According to mBEEF, Tl2SbBi (space group I-42d) has a volume of the unit cell (Z = 4) of 617.0 Å³ and a volume per atom of 38.56 Å³.
According to r²SCAN, Ni3Pt (space group Pmmn) has a cell volume of 95.12 Å³ and a number of atoms in the cell of 8.
At the SevenNet-l3i5 (machine-learned potential) level, PdNiSi2 (space group Pmn2_1) shows a conventional cell volume of 109.3 Å³ and a number of formula units Z of 2.
According to GGA-PBEsol, ZnHg2SeTe2 (space group C2) (remark: doubtful: it relaxed to a cell whose proportions differ from the given one's by over 8%) has a unit cell volume (12 atoms) of 324.7 Å³ and a volume per atom of 27.06 Å³.
At the MACE-MPA-0 (machine-learned potential) level, Na2Tl3Br5 (space group C2/m) shows a cell volume (20 atoms) of 689.0 Å³.
At the HSEsol level, NbRu3Al2 (space group Cmmm) shows a unit cell volume of 164.6 Å³, a number of atoms in the cell of 12 and a volume per atom of 13.72 Å³.
At the SCAN+rVV10 level, HfPt3S8 (space group P-3m1) shows a unit cell volume of 232.5 Å³, a number of atoms in the cell of 12 and a volume per atom of 19.38 Å³.
According to r2SCAN+rVV10, Sr5Ag6Te2 (space group R-3m) has a cell volume (hexagonal axes) of 1149 Å³ and a number of formula units Z of 3.
According to MACE-MPA-0 (machine-learned potential), Cd2ZnSe2Te (space group Cm) has a cell volume V (12 atoms) of 361.9 Å³.
At the r2SCAN+rVV10 level, Ba2CaB2N4 (space group P2_1/c) shows a unit-cell volume (Z = 6) of 906.1 Å³.
At the PET-MAD-S 1.6+D3(BJ) (machine-learned potential) level, MgAu2SiS4 (space group Pmn2_1) shows a cell volume V (Z = 2) of 335.5 Å³ and a volume per atom of 20.97 Å³.
According to r²SCAN, YSc5Rh6 (space group Cmmm) has a cell volume of 410.6 Å³ and a number of atoms in the cell of 24.
At the SevenNet-l3i5 (machine-learned potential) level, NaCd2InS4 (space group I-42m) shows a cell volume V of 427.3 Å³ and a number of formula units Z of 2.
At the rVV10 level, P (space group R-3m) shows a conventional cell volume (hexagonal axes, 24 atoms) of 617.0 Å³ and a volume per atom of 25.71 Å³.
According to PBE+D3(BJ), cristobalite-type GeO2 (space group P4_12_12) has a cell volume (12 atoms) of 175.8 Å³.
At the GGA-PBEsol level, wurtz-stannite Cu2ZnSiS4 shows a unit cell volume (Z = 2) of 280.6 Å³ and a volume per atom of 17.54 Å³.